According to GGA-PBEsol, zinc-blende SnGe has a unit cell volume of 228.4 Å³ and a number of formula units Z of 4.
At the r2SCAN meta-GGA level, Sr2PdAu2 (C2/m) shows a unit cell volume of 532.4 Å³, a number of formula units Z of 4 and a volume per atom of 26.62 Å³.
According to MS2, rock-salt CaSe (Fm-3m) has a unit cell volume (8 atoms) of 209.3 Å³.
At the r2SCAN meta-GGA level, α-quartz SiO2 (P3121) shows a unit cell volume (9 atoms) of 113.7 Å³.
At the GFN1-xTB (tight binding) level, GeBi2Te4 (I-4m2) shows a unit cell volume (Z = 2) of 409.5 Å³.
At the optB88-vdW level, PtNiAl2 (P4/mmm) shows a unit cell volume of 53.74 Å³ and a number of atoms in the cell of 4.
At the r2SCAN meta-GGA level, Pb2TiMoO7 (Ima2) shows a unit cell volume (44 atoms) of 595.3 Å³.
According to r2SCAN meta-GGA, Ba3In2Ga3 (P63/mmc) has a unit cell volume (Z = 2) of 489.1 Å³.
According to r²SCAN+SOC, PdZn2 (Fm-3m) has a unit cell volume of 203.1 Å³ and a number of formula units Z of 4.
At the GGA-PBEsol level, LiLa3In4 (I4mm) shows a unit cell volume (16 atoms) of 446.9 Å³.
According to r2SCAN meta-GGA, Sr2RuIrO6 (R-3) has a unit cell volume (hexagonal axes) of 366.3 Å³ and a number of formula units Z of 3.
At the GGA-PBEsol level, low-pressure Mg3BN3 shows a unit cell volume (14 atoms) of 173.6 Å³.
At the GGA-PBEsol level, Ga5Al2N5Sb2 (R3m) shows a unit cell volume (hexagonal axes) of 633.0 Å³, a number of formula units Z of 3 and a volume per atom of 15.07 Å³.
At the GGA-PBE level, In4GaSb5 (Cm) shows a unit cell volume of 696.1 Å³ and a number of formula units Z of 2.
According to r²SCAN+U, BaNiF6 (R-3m) has a unit cell volume (hexagonal axes, Z = 3) of 323.3 Å³.
According to GFN1-xTB (tight binding), Sn3Ge12Si (R3m) has a unit cell volume (hexagonal axes) of 1230 Å³ and a number of formula units Z of 3.